DFT results

[EAM (force field)] Ti4Mg3 (P6/mmm, #191): conventional cell volume (Z = 1) = 139.0 Å³, volume per atom = 19.86 Å³
[LDA] GeBi2Te4 (I-4m2, #119): unit cell volume = 449.2 Å³, number of formula units Z = 2, volume per atom = 32.08 Å³